Q: What does r2SCAN meta-GGA give for amorphous W68Ti17Al15 (remark: a learned potential made the glass; some cells are partly ordered; not converged)?
A: The 300 K thermopower is 0.2 μV K⁻¹.

Q: What does r2SCAN meta-GGA give for amorphous W74P18Pt8 (remark: a learned potential made the glass; not converged)?
A: The 300 K thermopower is -1.7 μV K⁻¹.

Task: estimate the r2SCAN meta-GGA result for amorphous Cu25Nb18.8Ni18.8Ti18.8Zr18.8 (remark: a learned potential made the glass; not converged).
Answer: 300 K thermopower 0.2 μV K⁻¹